Calculated properties

According to r²SCAN, the point defect v_Si⁰ in N7Si4SrY (#186) (Wyckoff position 2a at (0, 0, 0.45), Si-rich limit) has a total magnetic moment change ΔM of 0.0 Bohr magnetons.

At the r²SCAN level, Cl5H4K (#88) shows a heat of formation of -0.92 eV per atom.

At the HSE06, on the structure from r2SCAN+rVV10, of the electrons alone, at long wavelengths level, bismuth pyrotitanate (#92) shows a birefringence at the HSE06 level of 0.026 and an index of refraction calculated with HSE06 of 2.462.

At the r²SCAN level, In2NOY6 (#225) shows a cell volume per atom of 22.0 Å³/atom.

At the r2SCAN+U level, BaCoO5Sr2 (#140) (calculated at 300 K) shows a lattice thermal conductivity of 2.1 W/(m K), an isotopically pure lattice thermal conductivity of 2.1 W/(m K), a lattice thermal conductivity of a polycrystal with 100 nm grains of 1.8 W/(m K), a lattice thermal diffusivity of 0.90 mm²/s, a constant-volume heat capacity of 2.29 MJ/(m³ K) and a heat-capacity-weighted mean anharmonic linewidth relative to frequency (%) of 3.3.

According to r²SCAN, CaNi5N4 (P4/m) has a net spin moment of 0.00 Bohr magnetons per atom.

According to r2SCAN+U, Mg2Ni3O8 (C2/m) has a calculated density of 4.68 g/cm³ and a signed distance to the hull of all other phases (positive above) of 74 meV/atom.

At the r2SCAN+rVV10 level, Cu2PbSe2Te (#36) shows a shear modulus of 7 GPa and a Young's modulus E of 19 GPa.

At the GW (G0W0 from r2SCAN) level, Ba3N4O9Si6 (#143) shows a theoretical minimum direct energy gap of 7.39 eV, a quasiparticle renormalization factor Z at the VBM of 0.80, a Z_CBM of 0.86, a theoretical E_gap with SO coupling of 7.10 eV and a theoretical direct band gap with SOC of 7.38 eV.

According to r²SCAN, Ce5SmN6 (C2/m) has a ħω_p of 2.94 eV, an rms Fermi velocity ⟨v_F²⟩^(1/2) of 2.45 ×10⁵ m/s, a ρ_0 × λ of 20.2 ×10⁻¹⁶ Ω m², a minimum unscreened plasma frequency of 2.87 eV, a largest intraband plasma frequency of 2.98 eV and a ρλ product along the best axis of 19.8 ×10⁻¹⁶ Ω m².

According to r²SCAN, Pb3Ti5 (#193) has a cell volume per atom of 20.0 Å³/atom.

At the r²SCAN level, MoS4W (#38) shows a powder d_eff of 9.33 pm/V, a largest second-harmonic generation d coefficient for all-parallel polarisations of 15.2 pm/V and a nonlinear optical Miller delta δ_M of 0.009 pm/V.